{"compound": "La2Rh3SnGe4", "space_group": "P-4m2, #115", "method": "DFT (r2SCAN)", "formation energy from the elements [eV/atom]": -0.79}
{"compound": "Ta2SnB", "space_group": "P63/mmc, #194", "method": "DFT (r2SCAN)", "incompressibility [GPa]": 174}